crystal; symmetry; system; theory; remark; result; experiment
hexagonal GaZr3N2; P63/mmc, No. 194; (10-12) surface; r2SCAN meta-GGA; -; work function 3.74 eV; -
orthorhombic NaIO2F2; Cmcm, No. 63; at a temperature of 300 K; r2SCAN meta-GGA; -; "frequency below which heat is carried in 100 nm grains (50%) 52 cm-1; frequency below which heat is carried in 100 nm grains (90%) 273 cm-1"; -
CdZn4Se5; I-4m2; (001) surface, ending in half a plane of Zn over Se, Zn, Se, Zn, Se and Cd, from the bulk band edges; HSE06 hybrid DFT; -; surface electron affinity 3.85 eV; -
Ge2Se3; R-3m; -; vdW-DF-cx; -; net moment 0.00 μB/atom; -
tetragonal Ba3Sn2O7; I4/mmm, No. 139; -; HSE06 hybrid DFT; -; "theoretical least direct gap 3.97 eV; theoretical band gap with spin-orbit coupling 3.64 eV"; -
tetragonal YPt6Sb; P4/mmm, No. 123; -; r2SCAN meta-GGA; -; volume 16.9 Å³/atom; -
cubic Ca6Pb2NCl; Fm-3m, No. 225; -; r2SCAN+rVV10; -; volume 26.0 Å³/atom; -
cerussite (lead(II) carbonate); -; -; HSE06+D3; -; energy of formation -1.42 eV/atom; formation enthalpy = -699.2 kJ/mol (cerussite, 298.15 K)
monoclinic NaCuInBr6; C2, No. 5; -; HSE06 hybrid DFT; -; theoretical least direct gap 1.95 eV; -
cubic DyPd2Sn; Fm-3m, No. 225; (110) surface, terminated by DyPd2Sn over DyPd2Sn; r2SCAN meta-GGA; -; surface energy 1.07 J/m2; -
monoclinic NaTaI6; C2/m, No. 12; biaxially strained by -1% in the (010) plane; PET-MAD-S 1.6+D3(BJ) (machine-learned potential); -; volume 37.1 Å³/atom; -
cubic U3Pd20Si6; Fm-3m, No. 225; -; r2SCAN meta-GGA; -; "mean Bader charge (U) 1.72 e; mean Bader charge (Pd) -0.51 e; mean Bader charge (Si) 0.82 e"; -
orthorhombic Rb2Ce2S5; Cmce, No. 64; -; r2SCAN+rVV10; -; "nearest neighbours (Ce–S) 2.70 Å; nearest neighbours (Rb–S) 3.29 Å"; -
tetragonal HfSiAs; P4/nmm, No. 129; -; r2SCAN meta-GGA; -; "density 8.82 g/cm³; energy above competing phases 21 meV/atom; cohesive energy 5.38 eV/atom; states at Fermi level 0.30 per eV per atom"; -
tetragonal Ce5Ga2Ge; I4/mcm, No. 140; -; r2SCAN meta-GGA; the magnetic order is undecided; net moment 0.91 μB/atom; -
trigonal Cs2MnRhH6; P-3m1, No. 164; -; r2SCAN meta-GGA; -; "resistivity times mean free path along worst axis 284 ×10⁻¹⁶ Ω m²; spin polarisation of current 87 %"; -